DFT results

According to HSE06+D3(BJ), C₁₂H₁₆NiO₂Se₈ [#2] (remark: doubtful: it relaxed to a cell whose proportions differ from the given one's by over 8%) has a cell volume of 507.1 Å³ and a number of formula units Z of 1.
According to r²SCAN, ordered Fe₂Sb₀.₅As₀.₅ [#74] has a conventional cell volume of 366.5 Å³, a number of atoms in the cell of 24 and a volume per atom of 15.27 Å³.
At the PBEsol level, Zr₃CuN [#63] shows a unit cell volume (20 atoms) of 322.2 Å³.
According to r2SCANh, Ag8MgZn15Ga8S32 [I-4] has a cell volume (128 atoms) of 2638 Å³.
At the r²SCAN level, Mg₃B₁₇N₁₄ [#187] shows a volume of the conventional unit cell of 714.0 Å³, a number of formula units Z of 2 and a volume per atom of 10.50 Å³.
According to r²SCAN, germanium (Ge) has a unit cell volume (8 atoms) of 182.6 Å³ and a volume per atom of 22.82 Å³.
At the revTPSS level, L12 HfIr₃ shows a conventional cell volume of 60.29 Å³ and a number of formula units Z of 1.
According to PBEsol, Mn₅Ir [#65] has a volume of the conventional unit cell (Z = 2) of 137.6 Å³.